r²SCAN+rVV10 gives amorphous Hf35La25Y25Ti15 oxide (remark: a learned potential made the glass) an average Born effective charge of Hf of 4.86 e, an average Born effective charge of La of 4.21 e, an average Born effective charge of O of -2.50 e, an average Born effective charge of Ti of 4.38 e and an average Born effective charge of Y of 3.88 e.

PET-OMAD-S (machine-learned potential) predicts that NbMoPd [P4/nmm] (remark: without LO-TO splitting) has a maximum zone-center phonon frequency (no LO-TO splitting) of 242 1/cm.

r²SCAN+rVV10 gives monoclinic Ca2Se4Si [#11] a splitting of the top two valence bands of 0.46 eV.

r²SCAN with HSE06 band edges predicts that a vacancy on the Mg sublattice in hexagonal MgNa6S4 [#186] (at the allowed chemical potentials that minimize its formation energy) (remark: further charges may be stable) has a ΔEf(q = -2) with the Fermi energy at the VBM of 5.05 eV.